Calculated properties

Within DFT-HSE06, Mo3Rh2Co (P-6m2, no. 187) (remark: doubtful) is found to have a V/N of 14 Å3/atom.
A dilute B solute on Ge's site in MnP-type PdGe (Pnma) was studied in DFT-r2SCAN, where its solution energy at the solubility limit equals 1.55 eV and its solute-induced volume change equals -6.9 Å³ per solute atom.